## SrC4O4·3H2O (P-1)
r2SCAN+rVV10 results
hole mass 21° off [111]: 4.8 mₑ
hole mass 4° off [1−11]: 8.4 mₑ
hole mass 19° off [1−1−1]: 22 mₑ

## Gd5O4(SeO3)2Br3 (C2/m)
r2SCAN and HSE06 results
largest ωLO among the polar modes: 918 cm⁻¹

## ordered Ge0.5Si0.5O2 (Cmmm)
PET-OMAD-S+D3(BJ) (machine-learned potential) results
remark: without LO-TO splitting
highest optical phonon frequency at Γ: 877 cm⁻¹

## ordered Ge0.25Si0.75O2 (Cmmm)
PET-MAD-S 1.6 (machine-learned potential) results
V/N: 8 Å³ per atom

## amorphous Si85Al10Mg5 oxide
DFT (r2SCAN) results
remark: a learned potential made the glass
energy of formation per atom: -2.920 eV atom⁻¹

## bixbyite In2O3, germanium–zinc defect pair (Ge_In–Zn_In)
hybrid DFT (HSE06) results
remark: shallow levels aren't counted
maximum stable defect charge q: 1 e
minimum stable defect charge q: 0 e

## MoO3-II (P21/m), under biaxial strain of +4.5% in the (001) plane
DFT (LDA) results
lowest zone-center optical phonon frequency (negative if imaginary): 104.6 cm⁻¹

## Ba3PbZr2O9 (P-3m1)
DFT (r2SCAN) results
E_hull: 0.0 meV per atom
cohesive energy: 6.10 eV atom⁻¹
calculated density: 6.92 g/cm3
spin-orbit-corrected formation energy per atom: -3.025 eV atom⁻¹

## InGaZnO4 (P2/m), tungsten–vacancy defect pair (W_In–v_In), ordered alloy
hybrid DFT (HSE06) results
remark: W_In(+3) may not be converged
pairing energy (positive if bound) for (W_In-v_In)•• formed from W_In••• + v_In′: 2.14 eV
pairing energy (positive if bound) for (W_In-v_In)• formed from W_In••• + v_In′′: 3.11 eV
pairing energy (positive if bound) for (W_In-v_In)× formed from W_In••• + v_In′′′: 3.73 eV

## Na2Cu4S3 (C2/m), interstitial Na, in the growth that favours it most
r2SCAN with HSE06 band edges results
remark: further charges may be stable
defect formation enthalpy with the Fermi energy at midgap: 1.86 eV

## SrLaZn2Si2 (P-3m1)
DFT (r2SCAN) results
modulus of rigidity (G): 50.2 GPa
tensile modulus: 120 GPa
Poisson's ratio: 0.20
calculated density: 4.93 g/cm3
bulk modulus: 64.8 GPa
A^U: 0.26

## La3MgAl (Cmcm)
DFT (r2SCAN) results
total magnetic moment per atom: 0.0 μB/atom

## Al4InP3Se3 (Pmm2)
DFT (LDA) results
computed Eg^dir: 1.230 eV

## Ti2V2Al3 (Cmmm)
DFT (r2SCAN) results
unscreened Drude plasma frequency ħω_p: 3.71 eV
smallest eigenvalue of the unscreened plasma frequency tensor: 2.49 eV
lowest plasmon frequency: 17.28 eV
solar absorptance of an opaque sample: 41 %
T_vis of a 10 nm film: 21 %
spectral extent of optical hyperbolicity: 0.00 eV

## cubic Hf3N4
DFT (PBEsol) results
E_f: -1.7 eV atom⁻¹

## LaGaSi (P-6m2)
hybrid DFT (HSE06) results
computed bandgap: 0.0 eV

## In3Ga5P5As3 (Pmm2)
hybrid DFT (HSE06) results
computed Eg^dir: 1.400 eV
median energy of optical transitions: 4.917 eV

## TiCu6Be6 (Immm)
DFT (r2SCAN) results
Ti-site Vzz: -1.70 ×10²¹ V/m²
electric field gradient asymmetry η at the titanium nucleus: 0.03
Ti quadrupolar coupling constant CQ (absolute value): 10.2 MHz
highest ν_NQR(Ti): 2.18 MHz

## GaSb (F-43m), B migration by the interstitial mechanism, zinc-blende, charge +1
DFT (r2SCAN) results
3D migration barrier: 0.76 eV

## Ta3In (P4/mmm)
WC results
DOS within ~0.2 eV of EF: 0.566 states/eV per atom
average electron speed at the Fermi level: 3.571 10⁵ m/s

## CsAt (Pm-3m)
r2SCAN+rVV10 results
CBM effective mass: 0.25 mₑ

## Tl3YBi2S6 (C2/m)
r2SCAN+rVV10 results
band gap pressure coefficient: -43.1 meV/GPa
computed ∂Eg/∂(ln V): 2.17 eV
bulk modulus: 50.3 GPa

## Ta3AgAu (I4mm)
DFT (r2SCAN) results
polycrystalline transverse sound velocity: 2.115 km/s
Debye temperature derived from elastic moduli: 271.9 K

## tetragonal ZnSiAs2(101)/tetragonal CuInS2(101), fit 2
r2SCAN+rVV10 with HSE06 band edges results
remark: this method missed its lab check
Ev(ZnSiAs2) - Ev(CuInS2): 0.52 eV
Ec(ZnSiAs2) - Ec(CuInS2): 1.02 eV